Calculated properties

Calculations on Sc2FeAu (P4/mmm) with r²SCAN yield an energy above the ground-state hull of 126 meV per atom, a cohesion energy of 4.45 eV per atom, a DOS at the Fermi level of 0.91 per eV per atom, a bare Sommerfeld coefficient of 8.52 mJ/(mol K²), a theoretical density of 7.99 g/cm^3 and a formation enthalpy with spin-orbit coupling of -0.438 eV per atom.

Calculations on AgCu<sub>2</sub>SbS<sub>4</sub> (I-42m, no. 121) with r²SCAN yield an energy above the ground-state hull of 18 meV per atom, a cohesion energy of 3.39 eV per atom, a DOS at the Fermi level of 0.003 per eV per atom, a bare Sommerfeld coefficient of 0.056 mJ/(mol K²), a theoretical density of 4.83 g/cm^3 and a formation enthalpy with spin-orbit coupling of -0.261 eV per atom.

With PBEsol+DMFT, we obtain for VGe (P213) an electronic heat capacity coefficient of 3.298 mJ/(mol K²).

With r²SCAN, we obtain for Sc<sub>4</sub>CoNi<sub>2</sub> (R-3m, no. 166) an energy above the ground-state hull of 55 meV per atom, a cohesion energy of 4.62 eV per atom, a DOS at the Fermi level of 0.50 per eV per atom, a bare Sommerfeld coefficient of 8.19 mJ/(mol K²) and a theoretical density of 4.86 g/cm^3.

With r2SCAN+rVV10, we obtain for RhSnS<sub>4</sub> (C2/m, no. 12) an energy above the ground-state hull of 104 meV per atom, a cohesion energy of 4.05 eV per atom, a DOS at the Fermi level of 0.66 per eV per atom, a bare Sommerfeld coefficient of 9.30 mJ/(mol K²), a theoretical density of 4.85 g/cm^3 and a formation enthalpy with spin-orbit coupling of -0.449 eV per atom.

In experiments on CoSi2 (Fm-3m), the linear thermal expansion coefficient is 10 10⁻⁶/K, the heat capacity is 65.47 J/(mol K) (298.15 K) and the standard entropy is 15.3 cal/(mol K) (CaF2 type, 298 K). With GGA-PBEsol, we obtain for fluorite-type cobalt disilicide (CoSi2) a linear CTE α<sub>avg</sub> (300 K) of 8.073 ppm/°C, a Grüneisen γ(300 K) of 1.676, a heat capacity at 300 K under constant pressure of 64.62 J/(mol K) and a 298.15 K entropy of 60.75 J/(mol K).

Calculations on a (110)-oriented surface of Sc<sub>4</sub>FeZn<sub>3</sub> (P4/mmm, no. 123) (4.5 Å film) with PBEsol+DMFT yield an electronic heat capacity coefficient of 21.296 mJ/(mol K²).

With r²SCAN, we obtain for La<sub>4</sub>Rh<sub>2</sub>Pd<sub>5</sub> (P2/m, no. 10) an energy above the ground-state hull of 42 meV per atom, a cohesion energy of 5.08 eV per atom, a DOS at the Fermi level of 0.34 per eV per atom, a bare Sommerfeld coefficient of 8.8 mJ/(mol K²) and a theoretical density of 8.91 g/cm^3.